Simulation summary

CHGNet 0.3.0 (machine-learned potential) predicts that LuIn3 (Pm-3m) has a volume of the conventional unit cell of 97.86 Å³ and a number of formula units Z of 1.
MS0 gives In2AgSb (No. 123) a volume of the conventional unit cell of 94.54 Å³ and a number of atoms in the cell of 4.
HSE06 hybrid DFT predicts that LiCuAl2Se4 (No. 121) has a volume of the conventional unit cell of 356.7 Å³ and a number of atoms in the cell of 16.
r2SCAN meta-GGA predicts that Hf6Zr2C (No. 160) has a volume of the conventional unit cell (hexagonal axes, 54 atoms) of 1112 Å³.
DFT (PBEsol) gives A15 Ta3Ge a volume of the conventional unit cell of 134.0 Å³ and a number of atoms in the cell of 8.
r2SCANh predicts that AsCl5 (No. 59) has a volume of the conventional unit cell (12 atoms) of 361.4 Å³ and a volume per atom of 30.12 Å³.
r2SCAN+D4 predicts that ordered In0.25Ga0.75As (No. 25) has a volume of the conventional unit cell (8 atoms) of 190.6 Å³ and a volume per atom of 23.83 Å³.
r2SCAN meta-GGA gives Na2Sb4O11 (No. 167) a volume of the conventional unit cell (hexagonal axes) of 1204 Å³ and a number of atoms in the cell of 102.